DFT results

compound  space group  system  theory  remark  result
C13H13CuKN2O3S  P-1  -  r²SCAN+rVV10  -  hull distance 183 meV per atom; energy of cohesion 4.89 eV per atom; ρ 1.81 g/cm³
Ti6Zr4Cs8Si6O35Te  P1  -  hybrid DFT (HSE06)  -  calculated smallest valence-to-conduction band separation at the same k-point 3.77 eV
V2O5  Pnma  vanadium vacancy (Vac_V), site 4c at 0.37 0.25 0.02  r²SCAN+rVV10 with HSE06 band edges  further charges may be stable  E(2+/3+) - E_VBM 0.52 eV; E_CBM - E(2+/3+) 3.04 eV; E(0/2+) - E_VBM 1.50 eV; E_CBM - E(0/2+) 2.06 eV; E(1-/0) - E_VBM 1.81 eV; E_CBM - E(1-/0) 1.75 eV
AgPd6Zr  P4/mmm  -  DFT (r2SCAN)  -  (ρλ)_max (worst transport axis) 14.2 ×10⁻¹⁶ Ω m²
1L-WSSe (Se side down)/Cu (100)  -  -  r²SCAN+rVV10  -  work of adhesion W_adh for rigid separation 0.836 J m⁻²; out-of-plane spacing between the 2D layer and the electrode 2.48 Å; WF of the contact 4.66 eV; change in E_vac after adding the 2D layer 0.196 eV
Sr6Te3SeS2  C2/m  -  hybrid DFT (HSE06)  -  calculated smallest valence-to-conduction band separation at the same k-point 3.04 eV; calculated band gap including spin-orbit coupling 2.18 eV; calculated Eg^dir (with SOC) 2.94 eV
SnMgSb  Cm  -  r²SCAN+rVV10  -  stiffness matrix element C44 16.5 GPa; stiffness matrix element C55 8.2 GPa; stiffness matrix element C66 14.9 GPa; stiffness matrix element C15 1.8 GPa; stiffness matrix element C25 -1.4 GPa; stiffness matrix element C35 -0.7 GPa
NH4Mg(HSO4)(SO4)·2H2O  P-1  -  DFT (r2SCAN)  -  r²SCAN bandgap excluding SOC 6.23 eV
Ni5Te4  I4/m  -  DFT (r2SCAN)  -  volume scaling exponent of the magnetic moment 9.76; bulk modulus (K) 72.1 GPa
Al2CuAgTe4  I-4  at 600 K  r²SCAN+rVV10  -  frequency below which phonons contribute 50% of κL in 100 nm grains 35 cm-1; frequency below which phonons contribute 90% of κL in 100 nm grains 95 cm-1
GaAlSb2  P-4m2  -  HSE06 with spin–orbit coupling  -  electrical conductivity per relaxation time σ/τ of the undoped material at 600 K 0.0010 ×10¹⁸ per Ω m s; electrical conductivity per relaxation time σ/τ of the undoped material at 900 K 0.030 ×10¹⁸ per Ω m s
Sn2LaS4  Cmcm  -  r²SCAN+rVV10  -  real part of the dielectric constant at a wavelength of 633 nm 14; dielectric loss factor ε″ at 633 nm wavelength 3.5
VCaGe3  P6_3/mmc  -  DFT (r2SCAN)  -  formation energy -0.4 eV per atom
Cs4Mn3Cl10  I4/mmm  -  r²SCAN+U+rVV10  -  F_vib(50 K) 22 meV per atom; F_vib(100 K) 16 meV per atom; F_vib(200 K) -10 meV per atom; F_vib(298 K) -47 meV per atom; F_vib(600 K) -206 meV per atom; F_vib(1000 K) -476 meV per atom
TiCaSrO4  I4mm  -  DFT (r2SCAN)  -  hull distance 53 meV per atom; energy of cohesion 6.18 eV per atom; ρ 4.37 g/cm³
PtCoLi4O6  C2  -  r²SCAN+U  -  average Bader volume of Li 2.9 Å3; average Bader volume of Co 6.7 Å3; average Bader volume of Pt 12.2 Å3; average Bader volume of O 12.1 Å3
C2H2F3NO  P2_12_12_1  -  r²SCAN+rVV10  -  me* 13.00 m_0
In2Pt9Rh  P4/mmm  -  DFT (r2SCAN)  -  magnitude of the Rh spin magnetic moment with spin-orbit coupling 1.03 μ_B; total spin moment (SOC included) 2.29 μB per formula unit
FeNaAs  P4/nmm  -  DFT (r2SCAN)  -  calculated smallest valence-to-conduction band separation at the same k-point 0.63 eV
Zn3TbAs3  P6_3/mmc  -  DFT (r2SCAN)  4f levels left out  calculated smallest valence-to-conduction band separation at the same k-point 0.93 eV
SnGa3Pt2Ca2  Cm  -  DFT (r2SCAN)  -  stiffness matrix element C44 69.6 GPa; stiffness matrix element C55 41.9 GPa; stiffness matrix element C66 34.2 GPa; stiffness matrix element C15 -2.2 GPa; stiffness matrix element C25 1.2 GPa; stiffness matrix element C35 -1.6 GPa
WSn4Ti15O40  P-1  -  DFT (r2SCAN)  the magnetic order is undecided  magnetic moment 0.0 μB per atom
ZnErAsO  P4/nmm  at 600 K  DFT (r2SCAN)  -  median free path of the heat carriers 7.1 nm; median group velocity vg of the heat carriers 2.2 km/s; median phonon scattering time for heat-carrying modes 3.5 ps
Ni2Ce3B2N3(001)  I4/mmm  outermost layer N, subsurface Ce  DFT (r2SCAN)  -  WF 2.2 eV